Simulation summary

With r2SCAN+rVV10, we obtain for NdCuSb2 (P4/nmm) an energy released on N₂ uptake of 0.38 eV per molecule.
With r²SCAN, we obtain for AuCu3-type Pt₃Y an energy released on N₂ uptake of 0.14 eV per molecule and a N₂ mass uptake (step 1) of 0.6 %.
Calculations on half-Heusler BiPdLa with r²SCAN yield an energy released on N₂ uptake of 0.80 eV per molecule and a N₂ mass uptake (step 1) of 2.3 %.